Simulation summary

Crystal	Space group	Method	Volume [Å³/atom]
Au2BaCdZn	F222	r2SCAN+SOC	24